Within r2SCAN, As1 Pd1 Y1 (space group Pnma, no. 62) is found to have a calculated energy gap of 0.0 eV.